First-principles data

## La4Y5 [I4/mmm]
DFT (r2SCAN) results
volume: 35.9 Å³ per atom